HSE06 hybrid DFT predicts that Cs2NbSBr5 (space group I4mm) has a cell volume (Z = 2) of 661.7 Å³.
r²SCAN+rVV10 gives YCF7 (space group P2_1/c) a cell volume (72 atoms) of 814.3 Å³.
PBE+U gives LaMn5Co2O12 (space group C2/m) a cell volume of 422.8 Å³ and a number of formula units Z of 2.
HSE06 hybrid DFT predicts that CsTaO3 (caesium tantalate) (space group Cmmm) has a cell volume of 295.8 Å³ and a number of atoms in the cell of 20.
DFT (PBE) gives YIn2N3 (yttrium indium nitride) (space group P-3m1) a cell volume of 81.58 Å³, a number of atoms in the cell of 6 and a volume per atom of 13.60 Å³.
DFT (PBEsol) predicts that Ca2CuSnN (calcium copper tin nitride) (space group P4/mmm) has a cell volume of 96.62 Å³ and a number of formula units Z of 1.
rev-vdW-DF2 gives Pb4SnTe5 (lead tin telluride) (space group R-3m) a cell volume (hexagonal axes, Z = 3) of 1061 Å³.
vdW-DF predicts that AlBN2 (space group P3m1) has a cell volume (Z = 1) of 34.15 Å³.
SevenNet-l3i5 (machine-learned potential) predicts that Mg2HfGeO6 (space group R3) has a cell volume (hexagonal axes, Z = 3) of 325.8 Å³.
DFT (PBEsol) gives Li2AgAl (space group F-43m) a cell volume of 241.5 Å³, a number of atoms in the cell of 16 and a volume per atom of 15.09 Å³.
MS0 gives Fe3Ni intermetallic (space group R-3m) a cell volume (hexagonal axes, 12 atoms) of 135.3 Å³.
r²SCAN+rVV10 predicts that Bi4Te3Se3 (space group R3m) has a cell volume (hexagonal axes) of 959.1 Å³ and a number of formula units Z of 3.